When LaC2 (Pa-3) is calculated with PBE, the mass per unit volume is 5.04 g/cc, the decomposition energy (negative if stable) is 218 meV per atom, the energy of cohesion is 6.60 eV per atom and the Fermi-level density of states is 0.47 per eV per atom. As measured, LaC2 (CaC2 type, I4/mmm) has a density of 5290 kg/m³.
When Pt3MgNa2 (R-3m) is calculated with r2SCAN, the mass per unit volume is 10.04 g/cc, the energy of cohesion is 4.00 eV per atom and the Fermi-level density of states is 0.34 per eV per atom.
When InAuO2 (P63/mmc) is calculated with r2SCAN, the mass per unit volume is 9.67 g/cc and the decomposition energy (negative if stable) is 9 meV per atom.
When Ni5Zr3Ca2Sb5 (I-4m2) is calculated with PBE, the mass per unit volume is 6.88 g/cc, the energy of cohesion is 4.69 eV per atom and the Fermi-level density of states is 0.27 per eV per atom.